amorphous Al73Ba22B5 oxynitride with 47% N was studied in r2SCAN+rVV10 (remark: a learned potential made the glass), where its average BEC of Al equals 2.48 e, its average BEC of B equals 1.49 e, its average BEC of Ba equals 2.68 e, its average BEC of N equals -2.35 e and its average BEC of O equals -2.08 e.
Within r2SCAN meta-GGA, La2AuSn2 (C2/m) is found to have a plasma energy ħω_p of 1.89 eV, an rms Fermi velocity ⟨v_F²⟩^(1/2) of 3.10 ×10⁵ m/s, a product of resistivity and mean free path of 48.5 ×10⁻¹⁶ Ω m², a minimum plasma frequency of 1.60 eV, a max. plasma freq. of 2.17 eV and a resistivity × MFP along the best axis of 39.9 ×10⁻¹⁶ Ω m².
Within r2SCAN+rVV10 and r2SCAN, ZnIn2Te3S (P1) is found to have a Raman shift of the strongest line of 126 cm⁻¹, a percent of the area under the Raman spectrum due to the strongest band of 31, an absolute Raman scattering efficiency of the strongest line of 7900 ×10⁻⁹ per cm per sr, a total Raman scattering efficiency of 25000 ×10⁻⁹ per cm per sr and an average electronic dielectric constant of 8.08.
ZnFeIrO6 (P-31c) was studied in r2SCAN+U, where its calculated band gap equals 0.27 eV.
Within r2SCAN meta-GGA, NiPt6Au (P4/mmm) is found to have a plasma energy ħω_p of 4.75 eV, an rms Fermi velocity ⟨v_F²⟩^(1/2) of 3.67 ×10⁵ m/s, a product of resistivity and mean free path of 8.87 ×10⁻¹⁶ Ω m², a minimum plasma frequency of 4.00 eV, a max. plasma freq. of 5.08 eV and a resistivity × MFP along the best axis of 8.07 ×10⁻¹⁶ Ω m².
Sn5O6 (P21/c) was studied in HSE06+D3, where its formation enthalpy equals -1.42 eV/atom.
MgLuCuP2 (P3m1) was studied in PET-MAD-S 1.6 (machine-learned potential), where its volume per atom equals 18.4 Å³ per atom.
Within r2SCAN+rVV10, I4/mmm In(101) on R-3 NaBiO3(0001) is found to have a shortest interatomic distance across the interface of 2.11 Å and an interfacial dipole energy of 0.09 eV.
Mg3AgZn2 (P4/mmm) was studied in r2SCAN meta-GGA, where its principal EFG component V_zz at the Ag site equals 0.31 ×10²¹ V/m², its Ag-site field-gradient asymmetry parameter equals 0.00, its principal EFG component V_zz at the Zn site equals -0.49 ×10²¹ V/m², its Zn-site field-gradient asymmetry parameter equals 0.00, its magnitude of the Zn quadrupole coupling constant equals 1.46 MHz and its maximum zinc nuclear quadrupole resonance (NQR) frequency equals 0.437 MHz.
Within r2SCAN+U, perovskite LaNiO3 (R-3c) (at 300 K) is found to have a median phonon MFP for thermal transport of 2.0 nm, a median heat-carrier speed of 2.9 km s⁻¹ and a median lifetime of the phonons responsible for heat conduction of 0.98 ps.
The (101) surface of CaNi5Ge3 (P4/mbm) (ending in half a plane of Ni over 2 Ni and NiGe2) was studied in r2SCAN meta-GGA, where its work function φ equals 4.10 eV.
Within r2SCAN with spin–orbit coupling, holes in Ca5Ta4O15 (P-3c1) (remark: The holes are so heavy that they may hop rather than move in bands, which the calculation assumes) is found to have a thermopower S with 1e+18 carriers/cm³ at 600 K of 848 μV K⁻¹, a thermopower S with 1e+19 carriers/cm³ at 600 K of 650 μV K⁻¹, a thermopower S with 1e+20 carriers/cm³ at 600 K of 452 μV K⁻¹ and a thermopower S with 1e+21 carriers/cm³ at 600 K of 254 μV K⁻¹.
Ti2Pt2SiGe (P21/m) (at 8 GPa) was studied in r2SCAN meta-GGA (remark: doubtful: the average over energy may be far from the value at the Fermi level itself, and can even change the other way), where its near-Fermi-level density of states (DOS, window half-width ≈ 0.4 eV) equals 0.358 states/eV per atom.
Within r2SCAN meta-GGA, Ba2Au4Ge5 (Fmmm) is found to have a germanium 4p occupation number per atom of 3.0 and a germanium 4p band centre (filled states only, Fermi level at zero) of -3.12 eV.
Sc4ZnGa3 (R-3m) was studied in r2SCAN meta-GGA, where its formation enthalpy equals -0.60 eV/atom.
CaNi2As2 (P-3m1) was studied in DFT (PBEsol), where its ρ × λ parallel to the c axis equals 20.04 10⁻¹⁶ Ω m².